First-principles data

formula	space group	case	theory	remark	result
CuAl4O8H3	P-6m2	-	HSE06 hybrid DFT	-	calculated band gap 4.1 eV
Ibam Ba2ZnBi2(110) on R3m Sb2TeSe2(0001)	-	-	r2SCAN+rVV10	-	work of separation 0.410 J/m²; shortest distance across 3.38 Å
RuZn3 on AlGaN2(000-1)	-	-	r2SCAN with HSE06 band edges	this method failed its lab check	electron barrier 2.38 eV; hole barrier 1.81 eV
hexagonal TiPtSi	P-62m, #189	-	GGA-PBEsol	-	lowest optical phonon at the zone centre (negative if imaginary) 71.96 cm⁻¹
trigonal Sc3Mg2In (0001) surface	P-3m1, #164	terminated by half a layer of Mg, with Sc beneath	r2SCAN meta-GGA	-	work function 3.3 eV
cubic MgCuP	F-43m, #216	-	DFT-LDA	-	calculated band gap 0.8 eV
orthorhombic La2CuTiS5	Cmc21, #36	at a temperature of 300 K	r2SCAN meta-GGA	-	median free path (heat carriers) 45 nm; median speed (heat carriers) 2.6 km/s; median lifetime (heat carriers) 16 ps
P-6m2 MoP(10-10) on Pmn21 Cu2CdSiS4(010), fit 3	-	-	r2SCAN+rVV10 with HSE06 band edges	this method failed a lab check: a barrier's change between two metals on one substrate	electron barrier 1.44 eV; hole barrier 0.914 eV
monoclinic Sr2B2O5 (211) surface	P21/c, #14	terminated by 2 O, with 2 O and Sr2B2O2 beneath, from the bulk band edges	r2SCAN meta-GGA	-	surface ionization energy 5.7 eV
Sr3SnSe4	Pmm2	-	r2SCAN+SOC	-	valence spin splitting 28 meV; valence spin splitting coefficient α 0.64 eV Å; conduction spin splitting 100 meV; conduction spin splitting coefficient α 1.4 eV Å
hexagonal Y3Ni2In3	P-62m, #189	-	r2SCAN meta-GGA	-	width of hyperbolic range 0.00 eV; mean interband ε2 from 800 to 2500 nm 35
SrRhCu2Ga4	R-3m	-	r2SCAN meta-GGA	metallic, and in good metals electrons carry most of the heat	bulk over shear modulus 2.10; longitudinal sound speed 4.38 km/s; transverse sound speed 2.37 km/s; mean sound speed 2.64 km/s; Debye temperature 301 K; minimum lattice thermal conductivity 0.74 W/(m K)
monoclinic Na5Hf2F13	C2/m, #12	conduction electrons	HSE06+SOC	-	Seebeck coefficient at 900 K (doping 1e+18 per cm³) -587 μV/K; Seebeck coefficient at 900 K (doping 1e+19 per cm³) -390 μV/K; Seebeck coefficient at 900 K (doping 1e+20 per cm³) -204 μV/K; Seebeck coefficient at 900 K (doping 1e+21 per cm³) -84 μV/K
Cs3MnBr7	P4/mbm	-	r2SCAN+U+rVV10	-	magnetisation 0.088 T
monoclinic C12H16CdN2S8	C2/m, #12	-	r2SCAN+D3(BJ)	-	volume 14 Å³ per atom
monoclinic LiLu2NbO6	P21/c, #14	under biaxial strain of +1.6% in the (010) plane, other dimensions fixed	HSE06 hybrid DFT	-	mean electron mass 1.35 electron masses
trigonal ZnHfN2	P3m1, #156	-	HSE06 hybrid DFT	-	electronic permittivity 6.82; refractive index 2.61; birefringence 0.233; reflectance below the gap 0.199; electronic polarisability 7.59 Å³ per formula unit
triclinic In2SiS3	P-1, #2	-	HSE06 hybrid DFT	-	calculated band gap 1.0 eV
orthorhombic HfGe	Pnma, #62	-	r2SCAN+rVV10	-	bulk modulus 142 GPa
tetragonal Ni2GaAl3	P-4m2, #115	-	r2SCAN meta-GGA	-	field gradient Vzz (Ni) -0.03 ×10²¹ V/m²; field gradient Vzz (Ga) 0.37 ×10²¹ V/m²; field gradient's asymmetry (Ga) 0.00; quadrupole coupling size (Ga) 1.53 MHz; highest NQR line (Ga) 0.765 MHz
rhombohedral SrPbTe2	R-3m, #166	-	r2SCAN+rVV10	-	volume 36 Å³ per atom
hexagonal VGe2	P6222, #180	-	r2SCAN meta-GGA	-	resistivity times mean free path along worst axis 27.3 ×10⁻¹⁶ Ω m²; spin polarisation of current -46 %
tetragonal RhPdAs	P4/nmm, #129	-	MS-B86bl	-	density of states within about 0.2 eV of the Fermi level 0.153 states/eV per atom
tetragonal NaAgFe2S4	I-4, #82	-	HSE06 hybrid DFT	-	calculated band gap 2.0 eV
monoclinic Sr2Sc2O5	C2/m, #12	-	r2SCAN meta-GGA	-	electronic permittivity 3.73; ionic permittivity 9.65; refractive index 1.93; birefringence 0.063; reflectance below the gap 0.101; electronic polarisability 15.1 Å³ per formula unit
monoclinic BiTe2	C2/m, #12	-	HSE06+SOC	-	undoped Seebeck coefficient (300 K) -54 μV/K; undoped Seebeck coefficient (600 K) -22 μV/K; undoped Seebeck coefficient (900 K) 0 μV/K
Mo(110) on YF3(001) (β-YF3 structure)	-	-	r2SCAN+rVV10 with HSE06 band edges	-	electron barrier 3.69 eV
tetragonal Sc2Rh5GeB2	P4/mbm, #127	-	r2SCAN+SOC	The undoped crystal's own electrons and holes change the coefficient by 10 μV/K or more up to 10²¹ per cm³ at 300 K, up to 10²¹ at 600 K and up to 10²¹ at 900 K, and the second set's often at heavier doping and lower temperature too. Those values, of which some even have their sign reversed, hang on the overlap, and on giving electrons and holes the same relaxation time. r2SCAN can close a real gap. HSE06 gives these bands no gap	undoped conductivity over relaxation time (a, 300 K) 48 ×10¹⁸ per Ω m s; undoped conductivity over relaxation time (a, 600 K) 47 ×10¹⁸ per Ω m s; undoped conductivity over relaxation time (a, 900 K) 48 ×10¹⁸ per Ω m s; undoped conductivity over relaxation time (c, 300 K) 420 ×10¹⁸ per Ω m s; undoped conductivity over relaxation time (c, 600 K) 420 ×10¹⁸ per Ω m s; undoped conductivity over relaxation time (c, 900 K) 420 ×10¹⁸ per Ω m s
full-Heusler Ru2TiSi	-	-	r2SCANh	-	energy of formation -1.1 eV per atom
monoclinic Hg2WO4	C2/c, #15	at a temperature of 600 K	r2SCAN+rVV10	-	cubic forces at classical thermal displacements percent of harmonic 22; four phonon percent of heat carrying phonons scattering 29; tunnelling percent of conductivity 23
tetragonal TiMoN2	P4/mmm, #123	-	r2SCAN meta-GGA	-	net moment 0.0 μB per atom
Y2ZnCrO6	P-1	-	r2SCAN+U	-	mean Bader charge (Y) 2.24 e; mean Bader charge (Zn) 1.38 e; mean Bader charge (Cr) 2.07 e; mean Bader charge (O) -1.32 e